Simulation summary

r2SCAN+rVV10 gives amorphous Bi50Pb50 oxide (remark: a learned potential made the glass; the cells have voids) a mean Born effective charge (BEC) on bismuth atoms of 3.64 e, a mean Born effective charge (BEC) on oxygen atoms of -2.54 e and a mean Born effective charge (BEC) on lead atoms of 2.74 e.
r2SCAN+rVV10 gives ordered CdTe0.75Se0.25 (P-43m, #215) a gravimetric heat capacity (T = 300 K) of 0.214 J/(g K).
DFT-r2SCAN predicts that Y3HfP4 (Cmmm) (remark: metallic, and in good metals electrons carry most of the heat) has a ratio of bulk modulus to shear modulus of 1.41, a compressional wave velocity of 6.06 km/s, a shear sound velocity of 3.66 km/s, a Debye velocity of 4.04 km/s, a T_Debye of 434 K and a glass limit of κ_lat of 0.97 W/m·K.
DFT-r2SCAN predicts that Ca2Pd3AuIn2 (P3m1) has a L* of 81, a CIELAB a* of 5, a color parameter b* of 11 and a CIELAB chroma C* of 12.
r2SCAN with HSE06's shift predicts that a-Se87Si13 (remark: a learned potential made the glass) has an index of refraction (n) for 1550 nm light of 2.415.
DFT-PBEsol predicts that a neutral O monovacancy (V_O) (4-fold site) in Sc6BiO12 (R-3, #148) (calculated in a cell of 38 atoms) has an average nearest-neighbor outward relaxation at the defect site of 0.259 Å and a maximum displacement of a host atom from its unrelaxed position of 0.391 Å.
PBEsol+D3 gives C9H7P3 (P-1, #2) (ε_biax = +1% in the (001) plane) a calculated bandgap of 1.3 eV.
DFT-r2SCAN predicts that LaRhIrGe2 (I-4m2, #119) has a La 5d orbital occupancy per atom of 2.1, a centre of gravity of the occupied La 5d states with respect to the Fermi energy of -2.96 eV, a La 4f orbital occupancy per atom of 0.2, a centre of gravity of the occupied La 4f states with respect to the Fermi energy of -2.18 eV, a Rh 4d orbital occupancy per atom of 8.3 and a centre of gravity of the occupied Rh 4d states with respect to the Fermi energy of -3.15 eV.
DFT-r2SCAN predicts that Ti10Ni9Sb10 (P1) has a V/N of 18 Å3/atom.
DFT-r2SCAN gives a Ga dopant on a Hf site (Ga_Hf) in ordered Hf0.5Zr0.5O2 (Pc, #7) (ordered mixed crystal) a metastable (-/2-) CTL above the VBM of 4.62 eV.
r2SCAN+rVV10 predicts that C12H10F13IN2S (P-1) has a modulus of the iodine nuclear quadrupole coupling e²Qq/h of 99.2 MHz and a highest ν_NQR(I) of 28.1 MHz.
r2SCAN+rVV10 gives LaYSe2 (R-3m, #166) an ε2 at 3 eV excluding the intraband (Drude) term of 1.4 and an ε2 at 5 eV excluding the intraband (Drude) term of 6.1.
DFT-r2SCAN gives a Hf dopant on a Zr site (Hf_Zr) (13-fold site) in Zr4MoIn3 (P4/mmm, #123) (site fraction 1/16) a substitution energy of 0.0 eV.
r2SCAN + SOC gives mobile electrons in M-fergusonite ErNbO4 a Seebeck coefficient at 900 K and a carrier concentration of 1e+18 cm⁻³ of -815 μV/K, a Seebeck coefficient at 900 K and a carrier concentration of 1e+19 cm⁻³ of -617 μV/K, a Seebeck coefficient at 900 K and a carrier concentration of 1e+20 cm⁻³ of -419 μV/K and a Seebeck coefficient at 900 K and a carrier concentration of 1e+21 cm⁻³ of -225 μV/K.
DD-RSH-CAM gives a Ba dopant on a Ga site (Ba_Ga) in GaN (remark: further charges may be stable) an emission FWHM at 300 K for electron capture in charge state 0 of 0.51 eV.
DFT-PBEsol predicts that a neutral La monovacancy (V_La) (10-fold site) in La5Pd5Zn2 (C2/m, #12) (calculated in a cell of 36 atoms) has an average DOS within approximately ±0.4 eV of the Fermi level of 0.696 states/eV per atom.